{"compound": "CaY2Si2S8", "space_group": "Cc", "method": "r2SCAN meta-GGA", "heat of formation [eV/atom]": -1.67}
{"compound": "CeAuZn", "space_group": "Pnma", "method": "r2SCAN meta-GGA", "heat of formation [eV/atom]": -0.68}
{"compound": "CaPtGe", "space_group": "Pnma", "method": "r2SCAN meta-GGA", "heat of formation [eV/atom]": -0.98}
{"compound": "BaCaBO3F", "space_group": "P-6", "method": "SevenNet-l3i5 (machine-learned potential)", "heat of formation [eV/atom]": -3.07}
{"compound": "Cr7Sn", "space_group": "Pm-3", "method": "r2SCAN meta-GGA", "heat of formation [eV/atom]": 0.47}
{"compound": "YGaH6", "space_group": "R-3m", "method": "HSE06 hybrid DFT", "heat of formation [eV/atom]": -0.02}
{"compound": "SrScAsH2", "space_group": "Cmcm", "method": "r2SCAN meta-GGA", "heat of formation [eV/atom]": -1.08}
{"compound": "Mg0.625Cu0.375O", "space_group": "Fm-3m", "system": "random solid solution", "method": "r2SCAN meta-GGA", "remark": "The cell didn't keep the structure that is given, since it was strained by 6%, so its values are those of a distorted form", "heat of formation [eV/atom]": -2.07}